Formula  Case  Theory  Remark  Calculated VBM–CBM gap [eV]
hexagonal strontium nickelate  at 3 GPa  GW (G₀W₀@HSE06)  doubtful: the differences between the cells may be largely numerical noise or rounding  3.77